DFT results

compound	symmetry	method	remark	result
Sc3I7Cl	Cm	r2SCAN+rVV10	-	DOS at the Fermi level (SOC included) 0.38 per eV per atom
BCl	P4_2/nmc	LDA	-	lowest ω_opt(Γ) (< 0 if imaginary) 15.93 cm^-1
CaPd3Ti4O12 (calcium palladium titanium oxide)	Im-3	r2SCAN + SOC	The undoped crystal's own electrons and holes change the coefficient by 10 μV/K or more up to 10¹⁹ per cm³ at 600 K and up to 10²⁰ at 900 K, and the second set's often at heavier doping and lower temperature too. Those values, of which some even have their sign reversed, hang on the gap, and on giving electrons and holes the same relaxation time. r2SCAN usually makes a gap too narrow. HSE06 gives these bands a gap of 2.12 eV; The holes are so heavy that they may hop rather than move in bands, which the calculation assumes	600 K conductivity-to-relaxation-time ratio (undoped) 0.011 ×10¹⁸ per Ω m s; 900 K conductivity-to-relaxation-time ratio (undoped) 0.23 ×10¹⁸ per Ω m s
UP2O7	Pna21	r2SCAN+U	-	magnetic moment 0.00 Bohr magnetons per atom
Ba2FeSnO6 (barium iron tin oxide)	Fm-3m	r2SCAN+U	-	lightness (L*) 31; CIELAB a* (+ red, − green) 9; b* (CIELAB color) -27; CIE 1976 a,b chroma 28
Ag-Ga compound Ag3Ga	P-6m2	linear response in r2SCAN	-	electron-phonon coupling constant 0.35
Cu4TiTe4 (copper titanium telluride)	I-42m	r2SCAN shifted to the HSE06 gap	-	n⊥c (λ = 589 nm) 5.19; nc(589 nm) 4.84
Fd-3m MgAl2O4(111) on R-3m MgB9N(0001)	-	r2SCAN+rVV10 with HSE06 band edges	-	VBM of MgAl2O4 relative to MgB9N -3.38 eV; CBM of MgAl2O4 relative to MgB9N 1.53 eV